monoclinic SrPa2O6 in C2/m by r2SCAN → total spin moment 0.00 μB/formula unit
monoclinic Bi5Ru2O12 in C2/m by r2SCAN+rVV10 → total spin moment 0.00 μB/formula unit
hexagonal Rb2ThSi3O9 in P63/m by r2SCAN → total spin moment per formula unit 0.00 μB
monoclinic K2Zn2Mo3O12 in P21/c by r2SCAN+U → total spin moment 0.00 μB/formula unit
cubic Mn4Fe7Ge4 in P-43m by PBE → total spin moment 0.00 μB per formula unit
trigonal YSbBr3 in P-3 by r2SCAN+rVV10 → magnetic moment 0.00 μB/formula unit
CsAg in Pm-3m by r2SCAN+rVV10 → magnetic moment 0.00 μB per formula unit
rhombohedral CaAl2O(BO3)2 in R-3c by r2SCANh → net magnetic moment per f.u. 0.00 μB
Fe2CoNi3 in P2/m by PBEsol+SOC (remark: another spin order may be lower) → total magnetic moment 8.96 μB per formula unit
TaReSi in P-62m by r2SCAN → net magnetic moment 0.00 μB/formula unit
rhombohedral Al16Sb15AsO48 in R3 by optB86b-vdW → magnetic moment per formula unit 0.00 μB
tetragonal Dy4SnTe3 in I4/mmm by r2SCAN (remark: 4f moments left out) → total magnetic moment per formula unit 0.00 μB
VCu3P2 in P-4m2 by r2SCAN+rVV10 → net moment per formula unit 1.94 μB
orthorhombic PuSn2 in Cmmm by HISS → net magnetic moment 0.00 μB per formula unit
hexagonal MoSbF in P-6m2 by LDA (remark: another spin order may be lower) → total magnetic moment 0.93 μB per formula unit
cubic Fe5Mn3 in Im-3m by PBE (remark: another spin order may be lower) → net moment per formula unit 13.79 μB
CeW2B6 in Immm by r2SCAN → total spin moment 0.00 μB/formula unit
cubic Sc4C3 in I-43d by r2SCAN → total magnetic moment per formula unit 0.00 μB
monoclinic Cs5Ni2Fe3O10 in C2 by r2SCAN+U → net magnetic moment 0.00 μB/formula unit
tetragonal RbCaIBr2 in P4mm by r2SCAN+rVV10 → magnetic moment per formula unit 0.00 μB
hexagonal La2Re2I in P63/mmc by r2SCAN+rVV10 → magnetic moment 0.00 μB per formula unit
triclinic CuFeSe2 in P1 by r2SCAN+rVV10 → magnetic moment 0.00 μB/formula unit
Ni2V3SbO8 in C2 by PBE+U → total magnetic moment 0.00 μB/formula unit
β1-K2UF6 by PBEsol (remark: other calculations of this phase find no net moment) → net moment 2.00 μB/formula unit